First-principles data

tetragonal Pd2Fe3 in I4/mmm, no. 139
functional: DFT (r2SCAN)
magnetic moment: 9.92 μB/formula unit

monoclinic Nb2GaCrO8 in C2/m, no. 12
functional: DFT (r2SCAN)
remark: another spin order may be lower
magnetic moment: 3.0 μB/formula unit